Within r2SCAN meta-GGA, Zr8ON6 (Fm-3m) is found to have a heat of formation of -1.89 eV atom⁻¹.
Within PET-OMat-S (machine-learned potential), ZnW8 (I4/mmm) is found to have an atomic volume of 16.0 Å^3/atom.